At the r2SCAN+U level, tetragonal MnRhSnO6 [P42nm] shows a valence band effective density of states Nv at 300 K of 4.4e+20 cm⁻³, a spacing between the uppermost valence band and the next one of like spin of 0.00 eV and an energy distance to the opposite-spin VBM of 0.30 eV.
At the r2SCAN+rVV10 level, monoclinic AgPb5Cl12 [C2/m] shows a valence band effective density of states Nv at 300 K of 1e+21 cm⁻³ and a spacing between the uppermost valence band and the next one of like spin of 0.21 eV.
At the r2SCAN level, hexagonal SrPuN2 [P63/mmc] shows a valence band effective density of states Nv at 300 K of 6.8e+19 cm⁻³, a spacing between the uppermost valence band and the next one of like spin of 0.26 eV and an energy distance to the opposite-spin VBM of 1.03 eV.
According to r2SCAN+U, rhombohedral Mg2FeRuO6 [R3] has a valence band effective density of states Nv at 300 K of 4.2e+20 cm⁻³, a spacing between the uppermost valence band and the next one of like spin of 0.15 eV and an energy distance to the opposite-spin VBM of 0.35 eV.
According to r2SCAN+rVV10, triclinic CsPuGeS4 [P-1] has a valence band effective density of states Nv at 300 K of 8e+20 cm⁻³, a spacing between the uppermost valence band and the next one of like spin of 0.02 eV and an energy distance to the opposite-spin VBM of 1.02 eV.
At the r2SCAN+rVV10 level, triclinic Rb2HgPuCl6 [P-1] shows a valence band effective density of states Nv at 300 K of 5.2e+19 cm⁻³, a spacing between the uppermost valence band and the next one of like spin of 0.67 eV and an energy distance to the opposite-spin VBM of 0.13 eV.
At the r2SCAN+U level, orthorhombic Li2Ni(PO4)F [Pnma] shows a valence band effective density of states Nv at 300 K of 1.6e+20 cm⁻³, a spacing between the uppermost valence band and the next one of like spin of 0.00 eV and an energy distance to the opposite-spin VBM of 0.07 eV.
According to r2SCAN+U, tetragonal CuFeCrO4 [P4122] has a valence band effective density of states Nv at 300 K of 1.3e+20 cm⁻³, a spacing between the uppermost valence band and the next one of like spin of 0.00 eV and an energy distance to the opposite-spin VBM of 0.62 eV.